DFT results

At the hybrid DFT (HSE06) level, Cs2LiVCl6 in P-3m1 shows a calculated least direct gap of 3.16 eV.
According to DFT (r2SCAN), Zn3InAlO6 in R3m has a lattice thermal conductivity along a at 300 K by the Boltzmann equation in r2SCAN of 30.56 W/(m K), a lattice thermal conductivity along b at 300 K by the Boltzmann equation in r2SCAN of 30.56 W/(m K), a lattice thermal conductivity along c at 300 K by the Boltzmann equation in r2SCAN of 15.00 W/(m K), a free path beyond which half of the heat is carried at 300 K by the Boltzmann equation in r2SCAN of 128.8 nm, a mean lattice thermal conductivity with one isotope of each element at 300 K by the Boltzmann equation in r2SCAN of 26.57 W/(m K) and a share of the heat-carrying phonons' scattering that is by four-phonon collisions at 300 K by the Boltzmann equation in r2SCAN of 7.3 %.
According to r2SCAN+U, CaCrF5 in C2/c has an elastic constant (C11) of 194 GPa, an elastic constant (C12) of 19.2 GPa, an elastic constant (C13) of 61.5 GPa, an elastic constant (C22) of 148 GPa, an elastic constant (C23) of 50.9 GPa and an elastic constant (C33) of 132 GPa.
At the DFT (r2SCAN) level, BaMg2FeH8 in P-3m1 shows a rms displacement along one axis at 298 K (Ba) of 0.090 Å, a rms displacement along one axis at 298 K (Mg) of 0.093 Å, a rms displacement along one axis at 298 K (Fe) of 0.072 Å and a rms displacement along one axis at 298 K (H) of 0.158 Å.
According to r2SCAN+D4, with independent particles, GeSb4Se4 in P-3m1 has a film's extinction coefficient k at 193 nm of 1.53 and a film's refractive index n at 193 nm of 0.84.
According to r2SCAN + SOC, electrons in macedonite (PTO) has a highest power factor over relaxation time (300 K) of 13 ×10¹⁰ W/(m K² s), a highest power factor over relaxation time (600 K) of 23 ×10¹⁰ W/(m K² s) and a highest power factor over relaxation time (900 K) of 33 ×10¹⁰ W/(m K² s).
At the r2SCAN+rVV10 level, niobium triselenide in Cmcm shows a states at the Fermi level of 0.28 per eV per atom.
At the HSE12s level, LuNi4Al in F-43m shows a lowest optical phonon at the zone centre (negative if imaginary) of 106.2 cm⁻¹.
According to DFT-PBEsol, Al2SbBi in I-42d has a lowest optical phonon at the zone centre (negative if imaginary) of 46.16 cm⁻¹.
According to r2SCAN+U+rVV10 shifted to the HSE06 gap, TlCdVCl6 in C2/c has a refractive index at long wavelengths of 1.87, an electronic permittivity of 3.51, a refractive index at 589 nm of 1.94, a birefringence at long wavelengths of 0.030, a birefringence at 589 nm of 0.051 and an onset of direct absorption at 1 per μm of 2.73 eV.
According to DFT-PBEsol, SnGeSi6 in C2 (C2 ordering) has a formation energy of 0.1 eV per atom.
According to r2SCAN with HSE06 band edges, Ca on the Ag site (Ca_Ag) in Ca2AgBiS4 in Fmm2 (under the most favorable growth conditions for the defect) has a formation energy with Fermi level at valence band top (charge +1) of -0.74 eV and a formation energy with Fermi level at valence band top (charge 0) of 0.56 eV.
According to r2SCAN+rVV10, potassium calcium bromide in Pnma has an electron density of states mass of 0.36 m_e, an effective density of conduction states at 300 K of 5.4e+18 per cm³, a distance to the next conduction band of 0.27 eV, a hole mass of 3.9 m_e, a hole density of states mass of 4.1 m_e and an effective density of valence states at 300 K of 2.1e+20 per cm³.
At the DFT (r2SCAN) level, Cs2CuF6 in I4/mmm shows a tensile strain at the peak stress of 24 % and an ideal tensile strength along a cube axis of 2.69 GPa.
At the r2SCAN shifted to the HSE06 gap level, CuCoS2 in P2_1/m shows a refractive index at long wavelengths of 3.32, an electronic permittivity of 11.0, a refractive index at 589 nm of 4.55, a birefringence at long wavelengths of 0.074, a birefringence at 589 nm of 0.506 and an onset of direct absorption at 1 per μm of 2.06 eV.
According to DFT (r2SCAN), SrPdAl in Pbcm has a density of 5.30 g/cm³, an energy above competing phases of 13 meV/atom, a cohesive energy of 3.83 eV/atom and a states at Fermi level of 0.41 per eV per atom.